Computed values

With r2SCAN with independent particles and HSE06's gap, at long wavelengths, we obtain for Zn3Ge2Te5 (No. 160) a zero-frequency birefringence at the independent-particle level of 0.415 and a zero-frequency IPA refractive index n(0) of 4.03.